Simulation summary

rock-salt RbH (Fm-3m)
functional: PET-OMAD-S (machine-learned potential)
cell volume V (Z = 4): 208.9 Å³
volume per atom: 26.11 Å³

Sn2OF2 (Amm2)
functional: HSE06+D3
unit-cell volume: 177.3 Å³
number of formula units Z: 2